SevenNet-l3i5 (machine-learned potential) predicts that tetragonal BaLiTeF (space group P4/nmm, No. 129) has a cell volume (Z = 2) of 203.1 Å³. r2SCAN+rVV10 predicts that hexagonal Mg<sub>2</sub>IrGa (space group P6<sub>3</sub>/mmc, No. 194) has a conventional cell volume of 137.8 Å³, a number of formula units Z of 2 and a volume per atom of 17.23 Å³. rev-vdW-DF2 gives tetragonal ZnPbO<sub>2</sub> (space group P4mm, No. 99) a unit cell volume of 204.6 Å³ and a number of formula units Z of 3. PBEsol predicts that cubic perovskite SrTiO<sub>3</sub> has a unit cell volume of 58.98 Å³ and a number of formula units Z of 1. r²SCAN gives orthorhombic AlMoSiO<sub>5</sub> (space group Pmc2<sub>1</sub>, No. 26) a cell volume of 376.6 Å³ and a number of atoms in the cell of 32. r²SCAN predicts that CsCl-type CsAu has a unit cell volume of 78.06 Å³ and a number of atoms in the cell of 2. PBEsol predicts that tetragonal YFe<sub>2</sub>SiP (space group I4mm, No. 107) has a unit-cell volume (10 atoms) of 138.8 Å³. r2SCAN+rVV10 predicts that monoclinic Mg<sub>2</sub>Fe<sub>2</sub>Se<sub>5</sub> (space group P2/c, No. 13) has a volume of the unit cell of 1609 Å³ and a number of atoms in the cell of 72. r²SCAN predicts that tetragonal IrPtSn<sub>4</sub> (space group P4/mmm, No. 123) has a volume of the unit cell (Z = 1) of 131.7 Å³. r²SCAN predicts that orthorhombic Ba<sub>6</sub>Rh (space group Pnma, No. 62) has a volume of the unit cell of 1621 Å³, a number of formula units Z of 4 and a volume per atom of 57.91 Å³. r²SCAN gives rhombohedral PbMo<sub>6</sub>S<sub>8</sub> (space group R-3, No. 148) a volume of the conventional unit cell (hexagonal axes) of 864.0 Å³, a number of atoms in the cell of 45 and a volume per atom of 19.20 Å³. PET-OMAD-S (machine-learned potential) gives orthorhombic In<sub>6</sub>AsSb<sub>5</sub> (space group Pmm2, No. 25) a cell volume (Z = 1) of 401.8 Å³. r²SCAN predicts that TlIn3ZrTe4 (space group P-1) has a conventional cell volume of 597.6 Å³ and a number of atoms in the cell of 18. PBEsol gives monoclinic CoAgCu<sub>2</sub> (space group P2, No. 3) a volume of the conventional unit cell of 100.4 Å³ and a number of atoms in the cell of 8. HSE06+D3 gives H4NI (space group P4/nmm) a cell volume V (12 atoms) of 165.6 Å³. r2SCAN+D3(BJ) predicts that monoclinic Bi<sub>2</sub>TeSe<sub>2</sub> (space group C2/m, No. 12) has a volume of the unit cell of 621.7 Å³, a number of formula units Z of 4 and a volume per atom of 31.08 Å³. PBEsol predicts that trigonal GaAl<sub>5</sub>N<sub>5</sub>Sb (space group P3m1, No. 156) has a volume of the unit cell of 153.1 Å³, a number of formula units Z of 1 and a volume per atom of 12.76 Å³. LDA predicts that monoclinic MgAu<sub>2</sub>F<sub>8</sub> (space group C2/m, No. 12) has a unit-cell volume of 283.5 Å³ and a number of formula units Z of 2. PBEsol gives tetragonal ordered RhIn<sub>0.2</sub>Al<sub>0.8</sub> (space group P4/mmm, No. 123) a cell volume V of 137.7 Å³ and a number of atoms in the cell of 10. PBEsol gives hexagonal HfZrSbN (space group P-6m2, No. 187) a unit cell volume (Z = 2) of 133.7 Å³ and a volume per atom of 16.71 Å³. LDA predicts that trigonal GaAl<sub>2</sub>P<sub>2</sub>As (space group P3m1, No. 156) has a volume of the conventional unit cell (Z = 1) of 124.0 Å³. r²SCAN predicts that tetragonal FePd<sub>8</sub> (space group I4/mmm, No. 139) has a unit cell volume (18 atoms) of 264.6 Å³. SevenNet-l3i5 (machine-learned potential) predicts that tetragonal LiInO<sub>2</sub> (space group I4<sub>1</sub>/amd, No. 141) has a conventional cell volume of 182.5 Å³ and a number of atoms in the cell of 16. HSE06 gives triclinic CaHgAs (space group P-1, No. 2) a unit cell volume of 155.5 Å³, a number of atoms in the cell of 6 and a volume per atom of 25.91 Å³. r2SCAN+rVV10 gives monoclinic GdCl<sub>3</sub>·6H<sub>2</sub>O (space group P2/c, No. 13) a cell volume V of 478.3 Å³ and a number of atoms in the cell of 44. r²SCAN predicts that monoclinic Pd<sub>3</sub>Cu<sub>6</sub>Au (space group P2<sub>1</sub>/m, No. 11) has a volume of the unit cell (Z = 2) of 263.4 Å³ and a volume per atom of 13.17 Å³. rev-vdW-DF2 predicts that monoclinic HfPtSe<sub>4</sub> (space group C2/m, No. 12) has a unit-cell volume (12 atoms) of 281.9 Å³. r²SCAN predicts that orthorhombic NaGaOS (space group Pmc2<sub>1</sub>, No. 26) has a conventional cell volume (8 atoms) of 145.8 Å³ and a volume per atom of 18.23 Å³. PET-OMAD-S (machine-learned potential) gives Mo2WAl (space group P4/mmm) a cell volume of 60.73 Å³, a number of atoms in the cell of 4 and a volume per atom of 15.18 Å³. r²SCAN predicts that rock-salt MgTe has a unit cell volume (8 atoms) of 210.0 Å³. SevenNet-0 (machine-learned potential) predicts that rhombohedral Ag<sub>2</sub>GaAl<sub>4</sub> (space group R-3m, No. 166) has a unit cell volume (hexagonal axes) of 358.7 Å³ and a number of formula units Z of 3. HSE06 gives monoclinic Ca<sub>3</sub>Lu<sub>3</sub>As<sub>2</sub>PS<sub>3</sub> (space group Cm, No. 8) a volume of the unit cell of 556.3 Å³ and a number of atoms in the cell of 24.